Calculated properties

trigonal BaZnBe$_2$(BO$_3$)$_2$F$_2$ (space group P$\bar{3}$) by r²SCAN -> average frequency weighted by the Ba partial VDOS 104 cm^-1, average frequency weighted by the Zn partial VDOS 168 cm^-1, average frequency weighted by the Be partial VDOS 687 cm^-1, average frequency weighted by the B partial VDOS 914 cm^-1, average frequency weighted by the O partial VDOS 532 cm^-1, average frequency weighted by the F partial VDOS 303 cm^-1
triclinic C$_{11}$H$_{10}$ClN$_3$O (space group P$\bar{1}$) by r2SCAN+rVV10 -> mean atoms-in-molecules (AIM) charge on C 0.21 e, mean atoms-in-molecules (AIM) charge on H 0.08 e, mean atoms-in-molecules (AIM) charge on O -1.20 e, mean atoms-in-molecules (AIM) charge on N -0.55 e, mean atoms-in-molecules (AIM) charge on Cl -0.24 e
rhombohedral NaRuF6 (space group R-3, #148) by r²SCAN -> minimum Ru–F interatomic distance 1.87 Å, minimum Na–F interatomic distance 2.28 Å
In3Te2 (space group R-3m) by r2SCAN+rVV10 -> minimum In–Te interatomic distance 3.04 Å
Ni2CoTe2 (space group Ibam) by r²SCAN -> DOS at E$_F$ 0.45 per eV per atom
monoclinic Eu$_2$MgTaO$_6$ (space group P2$_1$/c) by r²SCAN -> N(E$_F$) including spin-orbit coupling 1.02 per eV per atom
monoclinic RbInP (space group C2/m), neutral vacant In site, supercell size: 36 atoms by r²SCAN (remark: doubtful: the moment doesn't fit the electron count, so bands are partly filled on this k-mesh) -> net magnetic moment of the simulation cell (spin only) 0.503 Bohr magnetons, maximum atom-resolved spin moment 0.146 Bohr magnetons
BaAgScS3 (space group Pnma) by r²SCAN -> stiffness coefficient c$_{44}$ 36.9 GPa, stiffness coefficient c$_{55}$ 15.5 GPa, stiffness coefficient c$_{66}$ 37.8 GPa